Calculated properties

Mg₂Sn₅S₅Se₂ [R3m]; DFT-PBEsol; unit-cell volume (hexagonal axes): 955.7 Å³; number of atoms in the cell: 42